First-principles data

Compound & Symmetry & Method & Result \\
\hline
TiHfBa$_2$N$_4$ & P4mm, tetragonal & DFT-HSE06 & calculated least direct gap 1.98 eV; calculated band gap with spin-orbit coupling 1.87 eV; calculated least direct gap with spin-orbit coupling 1.87 eV \\
Bi$_2$Ba$_3$ & R$\bar{3}$c, rhombohedral & DFT-HSE06 & calculated least direct gap 1.18 eV; calculated band gap with spin-orbit coupling 0.73 eV; calculated least direct gap with spin-orbit coupling 0.78 eV \\
CsMgMnBr5 & C2/c & DFT-HSE06 & calculated least direct gap 4.80 eV \\
Bi$_2$Sr$_2$Te$_5$ & P$\bar{3}$m1, trigonal & DFT-HSE06 & calculated least direct gap 1.08 eV; calculated band gap with spin-orbit coupling 0.10 eV; calculated least direct gap with spin-orbit coupling 0.10 eV \\
Ce6CdSi2S14 & P3 & DFT-r2SCAN & calculated least direct gap 0.84 eV \\
CaLiRbBr$_4$ & P2$_1$/m, monoclinic & r2SCAN+rVV10 & calculated least direct gap 4.80 eV \\
Cs6InSb3 & P21/m & DFT-HSE06 & calculated least direct gap 1.31 eV; calculated band gap with spin-orbit coupling 1.19 eV \\
Ra$_3$Li$_4$As$_4$ & Immm, orthorhombic & DFT-HSE06 & calculated least direct gap 0.73 eV; calculated band gap with spin-orbit coupling 0.65 eV; calculated least direct gap with spin-orbit coupling 0.67 eV \\
AgNaP$_2$O$_6$ & C2/c, monoclinic & DFT-HSE06 & calculated least direct gap 4.89 eV; calculated band gap with spin-orbit coupling 4.55 eV \\
KBaYBr6 & P-31c & DFT-HSE06 & calculated least direct gap 5.60 eV; calculated band gap with spin-orbit coupling 5.42 eV \\
Ag$_2$CaTe$_2$ & P$\bar{3}$m1, trigonal & r2SCAN+rVV10 & calculated least direct gap 1.46 eV; calculated band gap with spin-orbit coupling 1.23 eV \\
FeBa$_3$Ge$_5$O$_{14}$ & C2, monoclinic & DFT-HSE06 & calculated least direct gap 1.89 eV \\
C$_{22}$H$_{17}$P & P2$_1$, monoclinic & DFT-HSE06 & calculated least direct gap 2.61 eV; calculated band gap with spin-orbit coupling 2.55 eV \\
Bi2CoMnO6 & R3 & r2SCAN+U & calculated least direct gap 1.34 eV; calculated band gap with spin-orbit coupling 1.20 eV \\
Ta$_3$SIBr$_6$ & P3m1, trigonal & r2SCAN+rVV10 & calculated least direct gap 1.00 eV; calculated band gap with spin-orbit coupling 1.01 eV \\
CuHgTeBr & Pmma & HSE06+D3 & calculated least direct gap 1.97 eV; calculated band gap with spin-orbit coupling 1.99 eV; density 7.01 g/cm³; energy above competing phases 43 meV/atom \\